Computed values

SCAN+rVV10 run on InGaPSb (P3m1) finished: calculated E_gap = 0.00 eV
HSE06 run on Fe2InSi (P4/mmm) (remark: doubtful: the cell isn't fully relaxed) finished: calculated E_gap = 0.00 eV
HSE06 run on MnRu2Bi (Immm) finished: calculated E_gap = 0.00 eV
HSE06 run on TlNdTe2 (R-3m) (remark: 4f levels left out) finished: calculated E_gap = 0.96 eV
HSE06 run on Fr3FeF6 (Fm-3m) finished: calculated E_gap = 5.29 eV
HSE06 run on Mn3O4 (I41/amd) finished: calculated E_gap = 2.93 eV
r2SCAN+rVV10 run on C7H12Ag3N3O6S (P-1) finished: calculated E_gap = 2.90 eV
HSE06 run on ZrHSeBr (R3m) finished: calculated E_gap = 2.46 eV